First-principles data

orthorhombic CoPt₂ in Pnma / DFT (r2SCAN) / cohesive energy: 5.49 eV/atom / density: 17.65 g/cm³ / formation energy with spin-orbit coupling: -0.111 eV/atom
monoclinic V₉Mo in C2/m / DFT (r2SCAN) / cohesive energy: 4.80 eV/atom / density: 6.76 g/cm³
rhombohedral Ag₂NpI₆ in R3 / r2SCAN+rVV10 / cohesive energy: 2.96 eV/atom / density: 6.22 g/cm³ / formation energy with spin-orbit coupling: -0.730 eV/atom
Ba3Zn3In2 in Cmcm / DFT (r2SCAN) / cohesive energy: 2.27 eV/atom / density: 5.58 g/cm³
trigonal Nb₃SeI₃Br₃Cl in P3m1 / r2SCAN+rVV10 / cohesive energy: 4.03 eV/atom / density: 5.48 g/cm³ / formation energy with spin-orbit coupling: -1.010 eV/atom
monoclinic YbAm₂NbO₆ in P2₁/c / DFT (r2SCAN) / cohesive energy: 6.22 eV/atom / density: 10.21 g/cm³
lacunar spinel GaNb₄Se₈ / DFT (r2SCAN) / cohesive energy: 4.72 eV/atom / density: 6.17 g/cm³
Li4Pa3NpTe8 in R-3m / r2SCAN+rVV10 / cohesive energy: 4.34 eV/atom / density: 7.13 g/cm³ / formation energy with spin-orbit coupling: -1.060 eV/atom
KCeGeS4 in P21 / r2SCAN+rVV10 / cohesive energy: 4.57 eV/atom / density: 3.48 g/cm³
rhombohedral Cs₂KNpF₆ in R-3m / DFT (r2SCAN) / cohesive energy: 4.58 eV/atom / density: 4.78 g/cm³ / formation energy with spin-orbit coupling: -3.372 eV/atom
monoclinic Tl₃LaNp₂S₆ in C2/m / r2SCAN+rVV10 / cohesive energy: 4.87 eV/atom / density: 7.10 g/cm³ / formation energy with spin-orbit coupling: -1.505 eV/atom
tetragonal Ce₅Ga₃ in I4/mcm / DFT (r2SCAN) / cohesive energy: 4.00 eV/atom / density: 7.15 g/cm³